PET-OMat-S (machine-learned potential) run on Zr2HgGa (P4/mmm) finished: cell volume V (Z = 1) = 80.55 Å³
PET-OMat-S (machine-learned potential) run on GaVSe4 (P21212) finished: cell volume V (Z = 2) = 256.7 Å³
HSE12s run on Y2TiNiCu2Al3 (Amm2) finished: cell volume V (Z = 2) = 316.1 Å³, volume per atom = 17.56 Å³
r²SCAN+rVV10 run on TlGdBr6 (F222) finished: cell volume V = 2923 Å³, number of formula units Z = 8
r2SCAN run on Pd3PtGa (Pnma) finished: cell volume V = 297.0 Å³, number of atoms in the cell = 20
r2SCAN run on HfCo3P2 (P6/mmm) (remark: doubtful) finished: cell volume V (Z = 1) = 73.51 Å³
PBE0 run on AgInSO (P2/m) finished: cell volume V (8 atoms) = 142.1 Å³, volume per atom = 17.76 Å³
SevenNet-l3i5 (machine-learned potential) run on CdTiH3F3 (Pmmm) (remark: doubtful: it relaxed to a cell whose proportions differ from the given one's by over 8%) finished: cell volume V = 147.1 Å³, number of atoms in the cell = 8
r2SCAN run on NaCuC2 (P4/mmm) finished: cell volume V (Z = 1) = 68.20 Å³
r2SCAN run on BaCa2F6 (C2/m) finished: cell volume V (18 atoms) = 346.3 Å³
PET-MAD-S 1.6 (machine-learned potential) run on Ti2MoAl (Ama2) finished: cell volume V = 254.5 Å³, number of atoms in the cell = 16
GFN1-xTB (tight binding) run on PbSi3C2Ge2 (Cmm2) finished: cell volume V = 276.5 Å³, number of formula units Z = 2
r2SCAN run on RuBiO4 (Cmcm) finished: cell volume V (Z = 4) = 312.3 Å³
PBE run on cubic perovskite CsHgF3 finished: cell volume V = 102.0 Å³, number of formula units Z = 1, volume per atom = 20.40 Å³
MACE-MPA-0+D3(BJ) (machine-learned potential) run on BaP2HfO6 (R-3) (remark: doubtful: it relaxed to a cell whose proportions differ from the given one's by over 8%) finished: cell volume V (hexagonal axes, Z = 3) = 448.1 Å³
PBEsol run on Ba2RuAlO6 (Fm-3m) (remark: not the ground state) finished: cell volume V (40 atoms) = 483.7 Å³
r2SCAN run on MgPtSe (F-43m) finished: cell volume V = 230.9 Å³, number of atoms in the cell = 12, volume per atom = 19.24 Å³
PBE+U run on Ca2NiIn2O6 (I4/mmm) finished: cell volume V (22 atoms) = 297.2 Å³
optB86b-vdW run on AuSnTe (Pca21) finished: cell volume V (12 atoms) = 314.6 Å³, volume per atom = 26.22 Å³
PBE run on ZrMnNi (Amm2) finished: cell volume V (24 atoms) = 343.2 Å³, volume per atom = 14.30 Å³
r²SCAN+rVV10 run on C4H5NO2S2 (P212121) finished: cell volume V (Z = 4) = 595.3 Å³, volume per atom = 10.63 Å³
PET-MAD-S 1.6 (machine-learned potential) run on FrCs2ScF6 (I4/m) finished: cell volume V (20 atoms) = 456.1 Å³
PBEsol+D3(BJ) run on Cs5CuBi2 (R-3m) finished: cell volume V (hexagonal axes) = 971.6 Å³, number of formula units Z = 3, volume per atom = 40.48 Å³
r2SCAN run on BaAg2Sn2 (Fmmm) finished: cell volume V = 540.7 Å³, number of atoms in the cell = 20
PBEsol run on Pd2Te (I4/mmm) finished: cell volume V = 103.5 Å³, number of atoms in the cell = 6
PBEsol run on LiLu4AlS8 (F-43m) finished: cell volume V (56 atoms) = 1235 Å³
r2SCAN run on PtAgTlH6 (P312) finished: cell volume V = 116.5 Å³, number of atoms in the cell = 9, volume per atom = 12.95 Å³
r²SCAN+rVV10 run on beta-HgCrO4 finished: cell volume V = 349.4 Å³, number of atoms in the cell = 24
MACE-MPA-0 (machine-learned potential) run on TiWCo6 (P4/mmm) finished: cell volume V (Z = 1) = 93.74 Å³
r2SCAN run on Ta2NiC2 (Immm) finished: cell volume V (Z = 2) = 104.2 Å³
r2SCAN run on Nb5Si3 (P63/mcm) finished: cell volume V = 259.1 Å³, number of atoms in the cell = 16
SevenNet-l3i5 (machine-learned potential) run on Hf3Si (I-4) finished: cell volume V (32 atoms) = 639.3 Å³, volume per atom = 19.98 Å³